Calculated properties

At the r²SCAN level, La2Ni2Zn15 in R-3m shows a hyperbolic bandwidth of 0.00 eV and an average interband contribution to Im(ε) in the 800–2500 nm range of 55.
According to r²SCAN, Nb6RhPt5 in Immm, no. 71 has a hyperbolic bandwidth of 0.00 eV and an average interband contribution to Im(ε) in the 800–2500 nm range of 28.
According to r²SCAN, Mg2Cu2Al in Immm, no. 71 has a hyperbolic bandwidth of 0.00 eV and an average interband contribution to Im(ε) in the 800–2500 nm range of 41.
At the r²SCAN level, ordered YMg0.8Zn0.2 in P4/mmm, no. 123 shows a hyperbolic bandwidth of 0.00 eV and an average interband contribution to Im(ε) in the 800–2500 nm range of 23.